Calculated properties

crystal & space group & system & functional & remark & magnetic moment [μB/atom] & experimental value \\
\hline
triclinic AgRuH$_2$Cl$_8$ & P$\bar{1}$ & - & r2SCAN+rVV10 & - & 0.00 & - \\
trigonal Mn$_2$Rh$_2$S$_5$ & P3m1 & - & r2SCAN+rVV10 & - & 0.00 & - \\
trigonal LaCrWO$_6$ & P$\bar{3}$1c & - & r2SCAN+U & - & 0.33 & - \\
triclinic YbMoO$_4$Cl & P$\bar{1}$ & - & DFT-r2SCAN & - & 0.14 & - \\
Li2USe3 & C2/m & - & DFT-r2SCAN & - & 0.33 & - \\
C3H4FeO5 & Pc & - & r2SCAN+U+rVV10 & - & 0.00 & - \\
Fe6IrRh2Au3 & C2/m & - & vdW-DF-cx & - & 1.68 & - \\
monoclinic Pd$_4$AuBi & C2/m & - & DFT (LDA) & - & 0.00 & - \\
CrWO3 & R-3c & - & SCAN & - & 0.92 & - \\
orthorhombic Cs$_2$SiP$_2$ & Ibam & - & DFT-HSE06 & - & 0.00 & - \\
Ir2TaGa & Fm-3m & - & DFT-r2SCAN & - & 0.45 & - \\
cubic TaFe$_4$Rh & F$\bar{4}$3m & - & DFT-r2SCAN & - & 1.63 & - \\
cubic Ca$_6$MoO$_8$ & Fm$\bar{3}$m & - & DFT-r2SCAN & the magnetic order is undecided & 0.00 & - \\
hexagonal YCo$_5$ & P6/mmm & uniaxially strained by -2% along [11$\bar{2}$0] & AM05 & - & 1.13 & unstrained YCo5 (CaCu5 type, P6/mmm): saturation moment per atom = 1.39 μB (4.2 K) \\
monoclinic CoNi$_2$Fe$_3$ & C2/m & - & DFT (LDA) & - & 1.55 & - \\
triclinic Fe$_3$CuAl$_4$ & P1 & - & DFT-r2SCAN & the magnetic order is undecided & 0.00 & - \\
orthorhombic CuCrO$_2$ & Cmcm & at 6 GPa & PBEsol+SOC & - & 0.00 & - \\
orthorhombic NiAu$_5$ & Cmmm & - & DFT-r2SCAN & - & 0.00 & - \\
Be(SCN)2 & P-4m2 & - & r2SCAN+rVV10 & - & 0.00 & - \\
tetragonal ZnGaAlGeAs$_4$ & I$\bar{4}$ & - & DFT-r2SCAN & - & 0.00 & - \\
Ni2P & P-62m & - & DFT-r2SCAN & - & 0.00 & - \\
triclinic CuH$_2$C$_{10}$O$_4$F$_{12}$ & P$\bar{1}$ & - & r2SCAN+rVV10 & - & 0.03 & - \\
trigonal SrRuNiO$_6$(11$\bar{2}$0) slab & P312 & 7.5 Å thick & DFT-PBEsol & - & 0.22 & - \\
tetragonal Sr$_2$As & I4/mmm & - & r2SCAN+rVV10 & - & 0.00 & - \\